Computed values

Crystal; Symmetry; Functional; Result
Fe5GeB2; #140; r2SCAN; "mean Bader charge on iron atoms 0.39 e; mean Bader charge on germanium atoms -0.57 e; mean Bader charge on boron atoms -0.70 e"
Ti4InSn; #12; r2SCAN; "mean Bader charge on titanium atoms 0.58 e; mean Bader charge on indium atoms -1.09 e; mean Bader charge on tin atoms -1.24 e"
Sr3Pd7Zn2; #166; r2SCAN; "mean Bader charge on strontium atoms 1.35 e; mean Bader charge on palladium atoms -0.66 e; mean Bader charge on zinc atoms 0.28 e"
K8(H6TeO6)(P8O24)·2H2O; #2; r2SCAN; "mean Bader charge on potassium atoms 0.89 e; mean Bader charge on hydrogen atoms 0.63 e; mean Bader charge on phosphorus atoms 3.85 e; mean Bader charge on tellurium atoms 3.48 e; mean Bader charge on oxygen atoms -1.49 e"
SrNiRhGe2; #129; r2SCAN; "mean Bader charge on strontium atoms 1.37 e; mean Bader charge on nickel atoms -0.46 e; mean Bader charge on rhodium atoms -0.60 e; mean Bader charge on germanium atoms -0.16 e"
NaNbO3; Pna21; r2SCAN; "mean Bader charge on sodium atoms 0.89 e; mean Bader charge on niobium atoms 2.88 e; mean Bader charge on oxygen atoms -1.26 e"
Mn5Ru6Si; #71; r2SCAN; "mean Bader charge on manganese atoms 0.70 e; mean Bader charge on ruthenium atoms -0.67 e; mean Bader charge on silicon atoms 0.53 e"
Au2CuAl; #12; r2SCAN; "mean Bader charge on gold atoms -1.04 e; mean Bader charge on copper atoms 0.19 e; mean Bader charge on aluminum atoms 1.88 e"
AgBr2Cl6; C2/c; r2SCAN+rVV10; "mean Bader charge on silver atoms 0.83 e; mean Bader charge on bromine atoms 0.23 e; mean Bader charge on chlorine atoms -0.22 e"
CsPHSe3; #12; r2SCAN+rVV10; "mean Bader charge on cesium atoms 0.81 e; mean Bader charge on phosphorus atoms 0.46 e; mean Bader charge on hydrogen atoms 0.14 e; mean Bader charge on selenium atoms -0.47 e"
Ca2Pd7InP3; #119; r2SCAN; "mean Bader charge on calcium atoms 1.44 e; mean Bader charge on palladium atoms -0.33 e; mean Bader charge on indium atoms 0.79 e; mean Bader charge on phosphorus atoms -0.45 e"
LaYNi4; #216; r2SCAN; "mean Bader charge on lanthanum atoms 1.08 e; mean Bader charge on yttrium atoms 1.50 e; mean Bader charge on nickel atoms -0.64 e"